Simulation summary

| Crystal | Symmetry | Method | Result |
|---|---|---|---|
| Ga2Sn2Bi | P4/mbm, no. 127 | LDA | unit-cell volume 236.7 Å³; number of formula units Z 2 |
| Y2HfC3 | C2/m, no. 12 | r²SCAN | cell volume 179.1 Å³; number of formula units Z 2 |
| Mg2VFe3O8 | C2/m | PBE+U | unit cell volume 311.6 Å³; number of atoms in the cell 28 |
| rhombohedral YOF | R-3m | SevenNet-l3i5 (machine-learned potential) | conventional cell volume (hexagonal axes, Z = 6) 244.1 Å³; volume per atom 13.56 Å³ |
| MgCdNF | P3m1 | MACE-MPA-0 (machine-learned potential) | unit cell volume 64.65 Å³; number of formula units Z 1 |
| MgMnV4O12 | C2, no. 5 | r2SCAN+U | conventional cell volume 485.6 Å³; number of atoms in the cell 36; volume per atom 13.49 Å³ |
| Fe2ScSbS5 | P-1 | r2SCAN+rVV10 | cell volume 1606 Å³; number of atoms in the cell 72 |
| Cd6Sn2Se7Te | Pm, no. 6 | PET-OMAD-S (machine-learned potential) | volume of the conventional unit cell (16 atoms) 381.9 Å³ |
| CaMg2Au2 | I4/mmm, no. 139 | AM05 | unit cell volume 220.0 Å³; number of atoms in the cell 10 |
| WIr3O8 | R-3, no. 148 | MACE-MPA-0 (machine-learned potential) | unit-cell volume (hexagonal axes) 373.7 Å³; number of formula units Z 3; volume per atom 10.38 Å³ |
| HgPSe3 | C2/m, no. 12 | PBE+D3(BJ) | cell volume (20 atoms) 501.3 Å³ |
| zinc-blende AlAs | F-43m | GGA-PBEsol | cell volume V (Z = 4) 183.4 Å³; volume per atom 22.92 Å³ |
| α-moly disilicide | - | PBE+D2 | unit-cell volume 79.69 Å³; number of atoms in the cell 6 |
| Ga2Sb | P63/mmc, no. 194 | HSE06 | unit cell volume 131.0 Å³; number of atoms in the cell 6 |
| Mn3Ti2N5 | I4/mmm, no. 139 | r²SCAN | cell volume V 188.6 Å³; number of formula units Z 2 |
| Cu3PtTe2I3 | P-3m1, no. 164 | r2SCAN+rVV10 | unit cell volume (Z = 2) 477.7 Å³ |
| Mo2InN | P63/mmc, no. 194 | r²SCAN | unit cell volume (Z = 2) 121.0 Å³; volume per atom 15.12 Å³ |
| CaSnN2 | I41/amd, no. 141 | HSE06 | volume of the conventional unit cell 211.5 Å³; number of formula units Z 4; volume per atom 13.22 Å³ |
| HgAl2Se4 | P-42m, no. 111 | GGA-PBEsol | volume of the unit cell 177.1 Å³; number of formula units Z 1 |
| GaAlNAs | P3m1, no. 156 | LDA | volume of the unit cell (Z = 1) 63.01 Å³ |
| SrNiTeO6 | P312, no. 149 | r²SCAN | volume of the unit cell (9 atoms) 118.7 Å³; volume per atom 13.19 Å³ |
| Hf2Cu2Si2AsP | P4mm | HISS+SOC | unit cell volume 122.6 Å³; number of formula units Z 1 |
| HgZnS2 | I-42d, no. 122 | r2SCAN50 | conventional cell volume 354.8 Å³; number of formula units Z 4 |
| Ca3TiAl2O9 | P-3m1, no. 164 | GAM | cell volume 165.6 Å³; number of formula units Z 1 |